formula  symmetry  theory  energy above the ground-state hull [meV/atom]  E_coh [eV per atom]  DOS at E_F [per eV per atom]  γ_band [mJ/(mol K²)]  D_calc [g/cm³]  SOC-corrected formation energy [eV per atom]
TiTa3Nb6  P21/m  DFT-r2SCAN  24  6.69  1.36  32.0  10.63  0.018